[r2SCAN with HSE06 band edges] Al2Cu3GaSe6 (C2, monoclinic), Mg-on-Ga substitution (Mg_Ga), in the growth limit that most favours this defect: midgap formation energy = 0.01 eV
[DFT-r2SCAN] B4Sc (P4/mbm, tetragonal): average volume per atom = 9 Å^3/atom
[DFT-HSE06] SnCl4·8H2O (C2/c, monoclinic): theoretical band gap = 5.0 eV
[DFT-r2SCAN] CaO8TeZr2 (Cmmm, orthorhombic), 300 K: median mean free path of heat carriers = 41 nm, median velocity of the phonons responsible for heat conduction = 3.8 km s⁻¹, median τ of heat-carrying phonons = 8.4 ps
[r2SCAN+rVV10] C7H15NaO7Te (P2_1, monoclinic): avg. Bader vol. (Na) = 8.3 Å^3, avg. Bader vol. (H) = 3.9 Å^3, avg. Bader vol. (C) = 10.6 Å^3, avg. Bader vol. (O) = 17.1 Å^3, avg. Bader vol. (Te) = 21.7 Å^3
[DFT-r2SCAN] MnCo2NiN (P4/mmm): calculated density = 7.68 g/cc
[r2SCAN shifted to the HSE06 gap] CsSr2BiO5 (Immm): n∞ = 1.95, ε∞ = 3.78, RI at 589 nm = 2.01, long-wavelength birefringence = 0.074, birefringence value (Δn) at λ = 589 nm = 0.081, νd = 19
[r2SCAN+U] Ba2CrMoO6 (I4/mmm): Ba phonon band center = 121 cm⁻¹, Cr phonon band center = 285 cm⁻¹, Mo phonon band center = 260 cm⁻¹, O phonon band center = 402 cm⁻¹
[DFT-PBEsol] AlGa2P3 (I-4m2, tetragonal), at 1.5 GPa (remark: without LO-TO splitting): maximum zone-center phonon frequency (no LO-TO splitting) = 453 cm⁻¹
[r2SCAN with HSE06 band edges] rhombohedral Al4C3 (R-3m), interstitial C: number of unpaired electrons in the +4 charge state = 0.00, number of unpaired electrons in the +2 charge state = 0.00, number of unpaired electrons in the +1 charge state = 1, number of unpaired electrons in the 0 charge state = 0.00, number of unpaired electrons in the -1 charge state = 1, number of unpaired electrons in the -2 charge state = 0.00
[DFT-r2SCAN] Ag2Hf3Mg2 (Cmmm, orthorhombic): real part of the relative permittivity at 633 nm = -11, imaginary dielectric function ε2(633 nm) = 31
[DD-r2SCANH with spin-orbit coupling] hawleyite (CdS): theoretical band gap = 2.6 eV [expt.: band gap 2.33 eV (hawleyite, direct)]